[r2SCAN+U shifted to the HSE06 gap] Fe10OF19 (space group Amm2): calculated offset of the absorption onset above the band gap = 1.39 eV, photon energy at which the direct absorption coefficient reaches 10 μm⁻¹ = 5.87 eV, coefficient of direct absorption for 589 nm light = 0.089 per μm, η_max of an ideal 0.5 μm thick solar cell (direct transitions only) = 4.1 %
[r2SCAN+rVV10] C2H8Cl2MnN4O2 (space group Iba2): Pugh's ductility index (B/G) = 2.31, vl = 4.11 km/s, transverse sound velocity = 2.15 km/s, mean sound speed = 2.41 km/s, TD = 327 K, minimum lattice contribution to the thermal conductivity = 0.97 W/mK
[r²SCAN] MnAs4 (space group C2/m): elastic constant C44 = 25.5 GPa, elastic constant C55 = 29.8 GPa, elastic constant C66 = 29.0 GPa, elastic constant C15 = -22.0 GPa, elastic constant C25 = -12.2 GPa, elastic constant C35 = -13.6 GPa
[WC] Rh4Co (space group C2/m): calculated E_gap = 0.00 eV
[r²SCAN] Al4NiDy (space group Cmcm): color coordinate L* = 80, CIE a* = -1, b* = -1, C*ab = 1
[r²SCAN] ZrReSe4 (space group Cmmm), lattice parameters set to ReTiSe4 values: mean distance to the closest neighbouring atom = 2.454 Å, avg. NN distance at the Zr site (6 neighbors) = 2.571 Å
[r²SCAN] Zn3Au2Ca (space group P6/mmm): imaginary part of the interband dielectric function at 0.5 eV = 76, imaginary part of the interband dielectric function at 0.75 eV = 51, imaginary part of the interband dielectric function at 1 eV = 33, imaginary part of the interband dielectric function at 1.25 eV = 17, imaginary part of the interband dielectric function at 1.5 eV = 14, imaginary part of the interband dielectric function at 2 eV = 7.8
[r²SCAN] Cr4NiZnSe8 (space group F-43m) (remark: has imaginary modes; may be too low, without LO-TO splitting): highest lattice vibrational frequency = 295 cm-1
[r²SCAN] YO1.09N0.27/4H-SiC interface (remark: a learned potential made the glass): gate insulator density ρ_ins = 4.86 g/cm^3, high-frequency dielectric constant of the insulator = 4.31
[r2SCAN+rVV10] La6P2Se3S (100) (space group C2/m), terminated by La2PSe over La2SeS: displacement of surface lanthanum atoms away from the middle of the slab = -0.15 Å, displacement of surface phosphorus atoms away from the middle of the slab = 0.02 Å, displacement of surface selenium atoms away from the middle of the slab = 0.12 Å
[r²SCAN] Ba3Rh2HfO9 (space group P-3m1): density of states at the Fermi energy including spin-orbit interaction = 0.52 per eV per atom
[r²SCAN] Pd5Sc4Sr (001) (space group P4/mmm): electron work function = 2.38 eV
[r²SCAN] La4BaSi3O13 (space group P6_3): ordinary refractive index = 1.888, nc = 1.861
[r²SCAN] Rh2Cs3H9 (space group P6_3/mmc): Rh-site Vzz = -5.88 ×10²¹ V/m², ηQ(Rh) = 0.00
[r²SCAN] Cr5Al8 (space group R3m): average volume of chromium atoms by Bader partitioning = 15.1 Å3, average volume of aluminum atoms by Bader partitioning = 14.8 Å3
[r2SCAN + spin-orbit coupling] Sn2PaTl3S6 (space group C2/m): SOC-induced valence-band spin splitting = 0.00 meV, valence-band linear Rashba/Dresselhaus spin-splitting coefficient = 0.00 eV Å, spin-orbit-induced spin splitting in the conduction band = 0.00 meV, SOC-induced spin-splitting parameter α (conduction band) = 0.00 eV Å
[HSE06, of the electrons alone, at long wavelengths] CdBi2O4 (space group I4_1/amd): linear birefringence = 0.054, optical index n = 2.055
[MS-PBEl] MoNb2TaS8 (space group P-6m2), Sc_{Ta}, 1 out of 4 (remark: doubtful: it includes the strain energy of another functional's geometry): substitution energy = -0.42 eV
[r²SCAN] Sn4Ni3 (space group C2/m), dilute Sc dopant (remark: it replaces Sn): solution energy referenced to the solute chemical potential at saturation = 0.48 eV, solute relaxation volume = -0.4 Å³ per solute atom
[r²SCAN] Ir8Ca4P7 (space group P2_1/m): avg. Im ε_inter for λ from 800 to 2500 nm = 25
[r²SCAN] Cu2SrSi2 (space group I4/mmm): avg. Bader charge (Sr) = 1.35 e, avg. Bader charge (Cu) = -0.24 e, avg. Bader charge (Si) = -0.43 e
[HSE] Ti4AlN3 (space group P63/mmc), +1.8% shear strain between [1-100] and [11-20]: calculated E_gap = 0.00 eV [observed: unstrained Ti4AlN3 (P63/mmc): band gap = 0 eV (a metal, no gap)]
[r²SCAN] β-CaGe2: volume-normalized absorption cross section of a small nanosphere in water (400–700 nm) = 7.5 μm²/μm³, volume-normalized absorption cross section of a small nanosphere in water (700–1350 nm) = 1.6 μm²/μm³
[r²SCAN] CuRhSrGe2 (space group I-4m2): maximum ρλ over the transport axes = 14.3 ×10⁻¹⁶ Ω m²
[r²SCAN] IrRuFeV (space group Pmmm): average volume per atom = 13.2 Å3/atom
[r²SCAN] AuCuGe (space group I-4m2): magnetic moment = 0.00 μ_B/atom
[r²SCAN] Fe2Ni7S8 (space group R-3m): largest atom-resolved magnetic moment = 2.79 Bohr magnetons, Js = 0.00 T, magnitude of the spin polarisation P at the Fermi energy = 83 %
[r²SCAN] OsCd3Na3O8 (space group R-3m): magnetic moment on the osmium atom = 0.49 Bohr magnetons
[r2SCAN+U] CsAlVF6 (space group Imma): formation energy relative to the convex hull = 0.0 meV atom⁻¹, density = 4.04 g/cm^3
[r²SCAN] Zn9Mg2Y (space group R-3m): average volume per atom = 16.3 Å3/atom
[CHGNet 0.3.0 (machine-learned potential)] BiIn2Ni4Ti4Sb (space group I-4), -1% (001) biaxial strain: lowest zone-center optical phonon frequency (negative if imaginary) = 51.27 cm-1
[r²SCAN] Sn3Ti2Zr4C3 (space group C2/c): Drude plasma frequency = 3.65 eV, root mean square (RMS) electron velocity on the Fermi surface = 4.78 ×10⁵ m/s, ρ0 × λ = 18.9 ×10⁻¹⁶ Ω m², lowest free-carrier plasma energy = 2.87 eV, Drude plasma energy (maximum over directions) = 3.99 eV, product of bulk resistivity and mean free path (ρ0λ) along the optimal axis = 15.9 ×10⁻¹⁶ Ω m²